Computed values

* monazite-type PuPO4: r2SCAN electron density of states mass 18 m_e, effective density of conduction states at 300 K 1.9e+21 per cm³, distance to the next conduction band of its spin 0.00 eV, distance to the conduction bottom of the other spin 1.61 eV, hole density of states mass 25 m_e, effective density of valence states at 300 K 3.2e+21 per cm³
* Ba2Mg3In4Al [P-4m2]: r2SCAN resistivity times mean free path along worst axis 53.0 ×10⁻¹⁶ Ω m²
* La5InTe8 (lanthanum indium telluride) [I-4, No. 82]: r2SCAN+rVV10 and r2SCAN (remark: signs depend on the cell's orientation) piezoelectric stress coefficient (e14) -0.27 C/m², piezoelectric stress coefficient (e15) -0.13 C/m², piezoelectric stress coefficient (e31) -0.01 C/m², piezoelectric stress coefficient (e36) -0.24 C/m²
* beta-Ba(OH)2: r2SCAN electron mass (at 3° from the normal to the bc plane) 0.42 m_e, electron mass (along b) 0.45 m_e, electron mass (at 3° from c) 0.49 m_e
* Ti-Co-Ni compound Ti5Co4Ni [P4/mmm, No. 123]: r2SCAN net magnetic moment 0.00 μB/atom
* La-Ni-Ga compound La2Ni2Ga [Cmmm, No. 65]: r2SCAN electrons per atom (filled shells, Ga 4s) 1.3, band centre from the Fermi level (filled shells, Ga 4s) -6.09 eV, electrons per atom (filled shells, Ga 4p) 2.0, band centre from the Fermi level (filled shells, Ga 4p) -1.70 eV
* Ca6Bi3As (calcium bismuth arsenide) [P21/c, No. 14]: r2SCAN+rVV10 elastic constant (C44) 16.6 GPa, elastic constant (C55) 10.8 GPa, elastic constant (C66) 17.6 GPa, elastic constant (C15) -1.0 GPa, elastic constant (C25) -3.2 GPa, elastic constant (C35) 1.2 GPa
* Co5Ge3 [Cmmm]: r2SCAN log moment slope with log volume 2.24, hydrostatic bulk modulus 179 GPa
* Rb2PuO2F4 [C2/m]: r2SCAN magnetisation 0.15 T
* SnZnS2 (tin zinc sulfide) [P-3m1, No. 164]: r2SCAN lowest optical phonon at the zone centre (negative if imaginary) -102.5 cm⁻¹
* Pb2FeWO6 [Fm-3m], on the lattice of Ba2FeWO6: r2SCAN lowest optical phonon at the zone centre (negative if imaginary) -111.2 cm⁻¹
* La-Rh-Ag compound La3RhAg [Cmcm, No. 63]: r2SCAN width of hyperbolic range 0.00 eV, mean interband ε2 from 800 to 2500 nm 41